Calculated properties

tetragonal TiSiTe [P4/nmm, No. 129] was studied in r2SCAN with spin-orbit coupling, where its r2SCAN+SOC band gap equals 0.00 eV and its non-trivial energy gap calculated with r2SCAN equals 0.00 eV. Within r2SCAN with spin-orbit coupling, trigonal strontium tin arsenide (SrSn2As2) [P-3m1, No. 164] is found to have a r2SCAN+SOC band gap of 0.00 eV.